1. rutile SnO2, point defect N_O: the study of a defect in HSE06 (with r²SCAN's lattice and size correction) defect's acceptor level by HSE06, above the valence-band top 2.50 eV, defect's deepest level by HSE06, from the nearer band edge 0.34 eV